formula & space group & theory & volume of the conventional unit cell [Å³] & number of formula units Z \\
\hline
Ag5CuSn6 & P-3m1 & DFT (PBEsol) & 260.6 & 1 \\